DFT results

Formula & Symmetry & Case & Method & Dopant's formation energy in mid-gap [eV] \\
\hline
hafnium nitride bromide (HfNBr) & Pmmn, #59 & Sc substitutional on Hf (ScHf) & the study of a defect (r²SCAN+rVV10, against HSE06's band edges) & 0.60 \\
Mg₂CdTe₃ & Pnnm, #58 & Li substitutional on Mg (LiMg) & the study of a defect (r²SCAN+rVV10, against HSE06's band edges, with one trapped carrier's self-interaction removed) & 0.14 \\